First-principles data

According to r2SCAN meta-GGA, GeS$_3$Te$_2$Y$_6$ (space group C2/m) has a states at the Fermi level per eV per atom of its element (Y 4d) of 0.60, a states at the Fermi level per eV per atom of its element (Ge 4s) of 0.005, a states at the Fermi level per eV per atom of its element (Ge 4p) of 0.11, a states at the Fermi level per eV per atom of its element (Te 5s) of 0.003, a states at the Fermi level per eV per atom of its element (Te 5p) of 0.074 and a states at the Fermi level per eV per atom of its element (S 3p) of 0.047.
According to r2SCAN meta-GGA, In$_2$Sr$_3$Zn$_2$ (space group C2/m) has a states at the Fermi level per eV per atom of its element (Sr 4d) of 0.57, a states at the Fermi level per eV per atom of its element (Zn 3d) of 0.006, a states at the Fermi level per eV per atom of its element (In 5s) of 0.023 and a states at the Fermi level per eV per atom of its element (In 5p) of 0.80.
At the r2SCAN meta-GGA level, CPuRu$_3$ (space group Pm$\bar{3}$m) shows a states at the Fermi level per eV per atom of its element (Pu 6d) of 0.079, a states at the Fermi level per eV per atom of its element (Pu 5f) of 0.50, a states at the Fermi level per eV per atom of its element (Ru 4d) of 0.48 and a states at the Fermi level per eV per atom of its element (C 2p) of 0.028.
At the r²SCAN+rVV10 level, La6SnP2Te3 (space group C2/m) shows a states at the Fermi level per eV per atom of its element (La 5d) of 0.61, a states at the Fermi level per eV per atom of its element (La 4f) of 0.084, a states at the Fermi level per eV per atom of its element (Sn 5s) of 0.002, a states at the Fermi level per eV per atom of its element (Sn 5p) of 0.22, a states at the Fermi level per eV per atom of its element (P 3p) of 0.054 and a states at the Fermi level per eV per atom of its element (Te 5s) of 0.002.
At the r2SCAN meta-GGA level, Cu$_3$Ga$_2$Ni$_4$ (space group P$\bar{3}$m1) shows a states at the Fermi level per eV per atom of its element (Ni 3d) of 0.37, a states at the Fermi level per eV per atom of its element (Cu 3d) of 0.091, a states at the Fermi level per eV per atom of its element (Ga 4s) of 0.034 and a states at the Fermi level per eV per atom of its element (Ga 4p) of 0.23.
According to r2SCAN meta-GGA, Nb14MoRu (space group Cmmm) has a states at the Fermi level per eV per atom of its element (Nb 4d) of 0.94, a states at the Fermi level per eV per atom of its element (Mo 4d) of 0.56 and a states at the Fermi level per eV per atom of its element (Ru 4d) of 0.42.
At the r2SCAN meta-GGA level, AlRh$_9$V$_2$ (space group P4/mmm) shows a states at the Fermi level per eV per atom of its element (V 3d) of 0.63, a states at the Fermi level per eV per atom of its element (Rh 4d) of 0.58 and a states at the Fermi level per eV per atom of its element (Al 3p) of 0.15.
At the r2SCAN meta-GGA level, Ni7Si3 (space group C2/m) shows a states at the Fermi level per eV per atom of its element (Ni 3d) of 0.56 and a states at the Fermi level per eV per atom of its element (Si 3p) of 0.30.
According to r2SCAN meta-GGA, Au$_2$Si (space group Pna2$_1$) has a states at the Fermi level per eV per atom of its element (Au 5d) of 0.088 and a states at the Fermi level per eV per atom of its element (Si 3p) of 0.36.
At the r2SCAN meta-GGA level, CrNiSi (space group Pnma) shows a states at the Fermi level per eV per atom of its element (Cr 3d) of 0.64, a states at the Fermi level per eV per atom of its element (Ni 3d) of 0.37 and a states at the Fermi level per eV per atom of its element (Si 3p) of 0.24.
According to r²SCAN+rVV10, Bi$_3$La$_3$Y$_2$ (space group P6$_3$/mcm) has a states at the Fermi level per eV per atom of its element (La 5d) of 0.91, a states at the Fermi level per eV per atom of its element (La 4f) of 0.075, a states at the Fermi level per eV per atom of its element (Y 4d) of 1.05, a states at the Fermi level per eV per atom of its element (Bi 6s) of 0.006 and a states at the Fermi level per eV per atom of its element (Bi 6p) of 0.073.
At the r2SCAN meta-GGA level, Fe$_4$SnV (space group F$\bar{4}$3m) shows a states at the Fermi level per eV per atom of its element (V 3d) of 0.69, a states at the Fermi level per eV per atom of its element (Fe 3d) of 0.35, a states at the Fermi level per eV per atom of its element (Sn 5s) of 0.051 and a states at the Fermi level per eV per atom of its element (Sn 5p) of 0.45.